formula; symmetry; functional; result
rhombohedral Li2SiF6; R3; r2SCAN; conventional cell volume (hexagonal axes, 27 atoms) 268.6 Å³
tetragonal BaSrTiO4; I4mm; r2SCAN; "cell volume (14 atoms) 205.0 Å³; volume per atom 14.64 Å³"
orthorhombic MoPd2; Immm; PBEsol; volume of the conventional unit cell (Z = 2) 87.11 Å³
Pd3Cu; Pm-3m; HISS; "volume of the unit cell 56.94 Å³; number of formula units Z 1"